{"compound": "SrCuScSe3", "space_group": "P21/m, monoclinic", "method": "r2SCAN shifted to the HSE06 gap", "principal refractive index at 589 nm (29° from a)": 2.77, "refractive index nb at 589 nm": 2.96, "n(589 nm) at 45° from c": 3.11}
{"compound": "PrBO3", "space_group": "Pnma", "method": "r2SCAN shifted to the HSE06 gap", "refractive index along the a axis at 589 nm": 1.81, "refractive index nb at 589 nm": 1.89, "RI at 589 nm (along c)": 1.89}